Calculated properties

formula, space group, case, theory, remark, result
LuNaP2O6, "R3, #146", -, DFT (PBEsol), -, hole mass (harmonic mean over directions) 2.554 m_e; shear modulus (Hill average) 14.98 GPa; Young's modulus (Hill average) 38.34 GPa; elastic constant C11 79.26 GPa; elastic constant C12 26.41 GPa
Cd4GeTeS5, "Cc, #9", temperature: 300, DFT (r2SCAN), -, lattice thermal conductivity along c at 300 K by the Boltzmann equation in r2SCAN 1.76 W/(m K)
AlCo5O8, "R-3m, #166", for T = 600 K, r²SCAN+U, -, lattice thermal conductivity 22 W/(m K); isotopically pure lattice thermal conductivity 22 W/(m K); lattice thermal conductivity in 100 nm grains 13 W/(m K); lattice thermal diffusivity 5.5 mm²/s; isochoric heat capacity 3.95 MJ/(m³ K); heat capacity weighted anharmonic linewidth percent of frequency 1.0
ThBaTl2Se4, "P2/m, #10", -, r²SCAN+rVV10, -, volume 33.0 Å³/atom
P6/mmm YB2(10-11) on I-42d SiO2(001), -, -, r²SCAN+rVV10 with HSE06 band edges, this method failed a lab check: a barrier's change between two metals on one substrate, electron barrier 3.01 eV; hole barrier 4.82 eV
Ag2Y2GeSi, "P-6m2, #187", -, DFT (r2SCAN), -, interband ε2 (0.5 eV) 8.2; interband ε2 (0.75 eV) 8.0; interband ε2 (1 eV) 34; interband ε2 (1.25 eV) 40; interband ε2 (1.5 eV) 24; interband ε2 (2 eV) 22
AcCe3La2N6, "C2/m, #12", -, hybrid DFT (HSE06), -, sizes of the largest moments within atomic spheres (Ce) 0.83 μB
a-Zr0.54Ta0.46O2.23, -, -, DFT (r2SCAN), a learned potential made the glass, static dielectric constant 22.468
AlGaB2N4, "Amm2, #38", (001) plane strained biaxially by -1.6%, PET-OMAD-S (machine-learned potential), -, mean lattice thermal conductivity at 300 K 91.82 W/(m K); mean lattice thermal conductivity at 300 K with a single isotope of each element 99.09 W/(m K)
SrNa4F6, "R-3c, #167", -, DFT (r2SCAN), -, energy above hull 225 meV/atom; cohesive energy 4.11 eV/atom; density 2.51 g/cm³
WMgCa2O6, "P21/c, #14", Ca-on-Mg antisite defect (Ca_Mg), hybrid DFT (HSE06), -, transition level below conduction band (+2/+1) 4.19 eV; transition level above valence band (+1/0) 0.77 eV; transition level below conduction band (+1/0) 4.08 eV
Au3PtPdBa, "P-6m2, #187", -, DFT (r2SCAN), -, states at Fermi level with spin-orbit coupling 0.30 per eV per atom